Calculated properties

HSE06 predicts that monoclinic SiGeO4 (P2_1) has a volume of the conventional unit cell of 369.2 Å³ and a number of formula units Z of 4.
PET-OMAD-S (machine-learned potential) predicts that orthorhombic ScTaC2 (Imma) has a volume of the conventional unit cell of 363.8 Å³ and a number of formula units Z of 8.
r2SCAN+U predicts that monoclinic FePtInO5 (Cc) has a volume of the conventional unit cell of 369.9 Å³ and a number of atoms in the cell of 32.
PET-MAD-S 1.6 (machine-learned potential) gives orthorhombic Sr2ZnSb2 (Cmc2_1) a volume of the conventional unit cell of 642.1 Å³ and a number of formula units Z of 4.
r²SCAN predicts that orthorhombic WMoAs2Se2 (Amm2) has a volume of the conventional unit cell of 487.4 Å³, a number of formula units Z of 4 and a volume per atom of 20.31 Å³.
r2SCAN+rVV10 predicts that NiAuSn4 (P4/mmm) has a volume of the conventional unit cell (6 atoms) of 134.0 Å³ and a volume per atom of 22.34 Å³.
PET-OMAD-S (machine-learned potential) gives Au3Ag7 (C2/m) a volume of the conventional unit cell (Z = 2) of 333.6 Å³.
PBE gives chiolite Na5Al3F14 a volume of the conventional unit cell (44 atoms) of 538.1 Å³ and a volume per atom of 12.23 Å³.
r2SCAN+D4 predicts that PtBrCl (Cm) has a volume of the conventional unit cell of 152.5 Å³ and a number of formula units Z of 2.
SevenNet-l3i5 (machine-learned potential) predicts that Cs2ClBr (Fm-3m) has a volume of the conventional unit cell (16 atoms) of 641.8 Å³.
HSE06 gives rhombohedral V2CrMn3 (R-3m) a volume of the conventional unit cell (hexagonal axes) of 206.6 Å³ and a number of formula units Z of 3.
HSE06 gives tetragonal CaMgAgAu4 (I-4m2) a volume of the conventional unit cell (14 atoms) of 276.4 Å³.
r²SCAN gives Ag3Au(SO4)Te (P213) a volume of the conventional unit cell (40 atoms) of 668.0 Å³.
rev-vdW-DF2 gives trigonal GeSi2C3 (P3m1) a volume of the conventional unit cell (6 atoms) of 69.93 Å³.
r2SCAN+rVV10 predicts that tetragonal La2YGa (P4/mmm) has a volume of the conventional unit cell of 112.9 Å³, a number of formula units Z of 1 and a volume per atom of 28.23 Å³.
SOGGA predicts that monoclinic MnPtNi2 (C2/m) has a volume of the conventional unit cell of 95.82 Å³ and a number of formula units Z of 2.
r2SCAN+rVV10 predicts that In2SnS5 (P-1) has a volume of the conventional unit cell of 382.9 Å³ and a number of atoms in the cell of 16.
PBEsol gives TiAg8 (I4/mmm) a volume of the conventional unit cell of 299.8 Å³ and a number of atoms in the cell of 18.
rVV10 gives monoclinic elemental fluorine (P2_1/c) (remark: doubtful) a volume of the conventional unit cell of 56.09 Å³, a number of atoms in the cell of 4 and a volume per atom of 14.02 Å³.
r²SCAN gives cubic TaRuCu4 (F-43m) a volume of the conventional unit cell of 300.9 Å³ and a number of atoms in the cell of 24.
r2SCAN+rVV10 gives cubic La3Pt3Sb4 (I-43d) a volume of the conventional unit cell (40 atoms) of 1001 Å³ and a volume per atom of 25.02 Å³.
r²SCAN gives L12 LaTl3 a volume of the conventional unit cell of 114.8 Å³, a number of atoms in the cell of 4 and a volume per atom of 28.69 Å³.
HISS+SOC predicts that Al5In3Sb4As4 (Cm) has a volume of the conventional unit cell of 904.7 Å³ and a number of formula units Z of 2.
PBE predicts that TiCuAl (I4mm) has a volume of the conventional unit cell (Z = 2) of 87.60 Å³.
Stillinger-Weber (force field) gives orthorhombic CdHg6SeTe6 (Imm2) a volume of the conventional unit cell of 919.3 Å³ and a number of atoms in the cell of 28.
SevenNet-l3i5 (machine-learned potential) gives zircon (ZrSiO4) a volume of the conventional unit cell (Z = 4) of 271.8 Å³.
SevenNet-0 (machine-learned potential) gives trigonal GaAl5P6 (P3m1) a volume of the conventional unit cell of 250.2 Å³, a number of atoms in the cell of 12 and a volume per atom of 20.85 Å³.
PET-MAD-S 1.6 (machine-learned potential) gives orthorhombic TiWAl6 (Cmmm) a volume of the conventional unit cell (Z = 2) of 241.9 Å³.
r2SCAN+D3(BJ) gives monoclinic TiTeS (Cm) a volume of the conventional unit cell of 429.1 Å³, a number of atoms in the cell of 18 and a volume per atom of 23.84 Å³.
MACE-MPA-0 (machine-learned potential) gives hcp elemental magnesium a volume of the conventional unit cell of 45.51 Å³, a number of atoms in the cell of 2 and a volume per atom of 22.75 Å³.
mBEEF gives orthorhombic Cs3Br2Cl (Cmcm) a volume of the conventional unit cell (Z = 4) of 1155 Å³.
PBEsol gives tetragonal AgBiOTe (P4/nmm) a volume of the conventional unit cell (8 atoms) of 164.6 Å³.